First-principles data

trigonal WMo₃Te₂Se₄S₂ (space group P3m1) was studied in r2SCAN+rVV10, where its E_hull equals 79 meV/atom, its cohesive energy (E_coh) equals 4.63 eV per atom, its density of states at the Fermi level equals 0.06 per eV per atom, its bare Sommerfeld coefficient equals 1.8 mJ/(mol K²), its ρ equals 7.26 g/cm3 and its SOC-corrected formation energy equals -0.595 eV per atom.

trigonal VMo₂Te₄Se₂ (space group P3m1) was studied in r2SCAN+rVV10, where its E_hull equals 74 meV/atom, its cohesive energy (E_coh) equals 4.06 eV per atom, its density of states at the Fermi level equals 0.19 per eV per atom, its bare Sommerfeld coefficient equals 3.96 mJ/(mol K²), its ρ equals 6.81 g/cm3 and its SOC-corrected formation energy equals -0.455 eV per atom.

Within DFT-r2SCAN, monoclinic Li₂CeUS₄ (space group P2/m) is found to have an E_hull of 45 meV/atom, a cohesive energy (E_coh) of 4.94 eV per atom, a density of states at the Fermi level of 0.08 per eV per atom, a bare Sommerfeld coefficient of 1.52 mJ/(mol K²), a ρ of 4.89 g/cm3 and a SOC-corrected formation energy of -1.879 eV per atom.

orthorhombic Sr₂Zn₃Ge (space group Pmm2) was studied in DFT-r2SCAN, where its E_hull equals 36 meV/atom, its cohesive energy (E_coh) equals 2.39 eV per atom, its density of states at the Fermi level equals 0.48 per eV per atom, its bare Sommerfeld coefficient equals 6.72 mJ/(mol K²) and its ρ equals 4.91 g/cm3.

Within DFT-r2SCAN, orthorhombic ScTi₂P (space group Cmcm) is found to have an E_hull of 51 meV/atom, a cohesive energy (E_coh) of 5.08 eV per atom, a density of states at the Fermi level of 0.62 per eV per atom, a bare Sommerfeld coefficient of 5.88 mJ/(mol K²) and a ρ of 4.17 g/cm3.

Within DFT-r2SCAN, tetragonal Y₂HfRh₅B₂ (space group P4/mbm) is found to have an E_hull of 6 meV/atom, a cohesive energy (E_coh) of 6.31 eV per atom, a density of states at the Fermi level of 0.23 per eV per atom, a bare Sommerfeld coefficient of 5.4 mJ/(mol K²), a ρ of 9.92 g/cm3 and a SOC-corrected formation energy of -0.889 eV per atom.

Sc5Mg2Co2 (space group Cmce) was studied in DFT-r2SCAN, where its E_hull equals 129 meV/atom, its cohesive energy (E_coh) equals 3.74 eV per atom, its density of states at the Fermi level equals 0.76 per eV per atom, its bare Sommerfeld coefficient equals 16.02 mJ/(mol K²) and its ρ equals 3.45 g/cm3.

Within DFT-r2SCAN, orthorhombic CoSeS (space group Pmn2₁) is found to have an E_hull of 22 meV/atom, a cohesive energy (E_coh) of 3.78 eV per atom, a density of states at the Fermi level of 0.29 per eV per atom, a bare Sommerfeld coefficient of 2.01 mJ/(mol K²) and a ρ of 5.92 g/cm3.

Within r2SCAN+rVV10, Au2Bi2Sb (space group R-3m) is found to have an E_hull of 40 meV/atom, a cohesive energy (E_coh) of 3.08 eV per atom, a density of states at the Fermi level of 0.51 per eV per atom, a bare Sommerfeld coefficient of 6.00 mJ/(mol K²), a ρ of 12.13 g/cm3 and a SOC-corrected formation energy of 0.015 eV per atom.

Within DFT-r2SCAN, tetragonal Lu₅Co₄Ge₁₀ (space group P4/mbm) is found to have an E_hull of 0.0 meV/atom, a cohesive energy (E_coh) of 4.76 eV per atom, a density of states at the Fermi level of 0.43 per eV per atom, a bare Sommerfeld coefficient of 19.4 mJ/(mol K²) and a ρ of 9.46 g/cm3.

YRh2Si2 (space group P4/nmm) was studied in DFT-r2SCAN, where its E_hull equals 67 meV/atom, its cohesive energy (E_coh) equals 5.99 eV per atom, its density of states at the Fermi level equals 0.53 per eV per atom, its bare Sommerfeld coefficient equals 6.25 mJ/(mol K²) and its ρ equals 7.11 g/cm3.

triclinic Sr₄CoIr₃O₁₂ (space group P1̄) was studied in r2SCAN+U, where its E_hull equals 22 meV/atom, its density of states at the Fermi level equals 0.15 per eV per atom, its bare Sommerfeld coefficient equals 7.2 mJ/(mol K²), its ρ equals 7.97 g/cm3 and its SOC-corrected formation energy equals -1.977 eV per atom.

hexagonal Ti₃Ni₂Zn₃ (space group P6̄2m) was studied in DFT-r2SCAN, where its E_hull equals 48 meV/atom, its cohesive energy (E_coh) equals 3.78 eV per atom, its density of states at the Fermi level equals 0.72 per eV per atom, its bare Sommerfeld coefficient equals 13.60 mJ/(mol K²) and its ρ equals 6.65 g/cm3.

Within DFT-r2SCAN, HfPdAg (space group I4mm) is found to have an E_hull of 15 meV/atom, a cohesive energy (E_coh) of 4.92 eV per atom, a density of states at the Fermi level of 0.35 per eV per atom, a bare Sommerfeld coefficient of 2.46 mJ/(mol K²), a ρ of 12.38 g/cm3 and a SOC-corrected formation energy of -0.480 eV per atom.

Within DFT-r2SCAN, tetragonal Ta₂MnRh (space group P4/mmm) is found to have an E_hull of 129 meV/atom, a cohesive energy (E_coh) of 6.37 eV per atom, a density of states at the Fermi level of 0.64 per eV per atom, a bare Sommerfeld coefficient of 6.00 mJ/(mol K²), a ρ of 13.68 g/cm3 and a SOC-corrected formation energy of -0.229 eV per atom.

tetragonal Sc₂ZrZn₂ (space group P4/mbm) was studied in DFT-r2SCAN, where its E_hull equals 94 meV/atom, its cohesive energy (E_coh) equals 3.57 eV per atom, its density of states at the Fermi level equals 0.78 per eV per atom, its bare Sommerfeld coefficient equals 9.15 mJ/(mol K²) and its ρ equals 5.20 g/cm3.